Computed values

1. Dy3CuSnSe7 in P6_3: r²SCAN+rVV10 cell volume V (Z = 2) 571.2 Å³